formula  symmetry  system  method  result  lab value
GaTaSe2  P-6m2  -  DFT-r2SCAN  DOS at the Fermi level (SOC included) 0.39 per eV per atom  -
strontium yttrium oxide (SrY2O4)  Cmcm  nitrogen substituting for oxygen (NO), site 4a at 0 0 0  r2SCAN with HSE06 band edges  donor level (1+/0) above Ev 0.96 eV; donor level (1+/0) below Ec 3.73 eV; acceptor level (0/1-) above Ev 2.10 eV; acceptor level (0/1-) below Ec 2.60 eV  -
rhombohedral ZnCO3(10-14)/rhombohedral ScBO3(10-14) stack  -  -  r2SCAN+rVV10  work per unit area to separate the interface into two free surfaces 1.85 J/m²; shortest film–substrate distance 2.02 Å; interfacial dipole 0.42 eV  -
La4RhPt2  C2/m  -  DFT-r2SCAN  rhodium electric field gradient (Vzz) -11.1 ×10²¹ V/m²; asymmetry parameter η of the Rh EFG tensor 0.65  -
Ca2As  Fm-3m  -  r2SCAN+rVV10  ΔHf -1.10 eV per atom  -
YFeCrO5  P2_1/c  -  r2SCAN+U  magnitude of the Cr quadrupole coupling constant 27.3 MHz; highest-frequency Cr NQR line 13.7 MHz  -
K2LaAcO4  P2/m  -  DFT-r2SCAN  splitting of the top two valence bands 0.01 eV  -
anatase titanium dioxide  -  -  mBEEF  average electron effective mass 0.66 m₀  electron mass = 1 m_e (anatase, single crystal)
Ba2Pt3SbO12  R-3m  -  DFT-r2SCAN  barium electric field gradient (Vzz) -0.58 ×10²¹ V/m²; asymmetry parameter η of the Ba EFG tensor 0.00; magnitude of the Ba quadrupole coupling constant 3.29 MHz; highest-frequency Ba NQR line 1.65 MHz; antimony electric field gradient (Vzz) 2.12 ×10²¹ V/m²; asymmetry parameter η of the Sb EFG tensor 0.00  -
ZrTi2NiPd3As4  Pm  -  DFT-r2SCAN  cell volume per atom 16.7 Å³/atom  -
Y4Sb2PTe  P2/m  -  r2SCAN+rVV10  ħω_p (intraband, unscreened) 3.58 eV; minimum unscreened plasma energy over polarizations 3.49 eV; lowest-energy plasmon 0.94 eV; width Δ(ħω) of the transparency band above the plasmon 0.01 eV; solar-weighted absorptance of an optically thick sample 63 %; visible light transmission (VLT) through a 10 nm film 43 %  -
monoclinic XeF4(10-2)/cubic Ge(110) stack  -  -  r2SCAN+rVV10  work per unit area to separate the interface into two free surfaces 3.17 J/m²; shortest film–substrate distance 1.73 Å; interfacial dipole 2.34 eV  -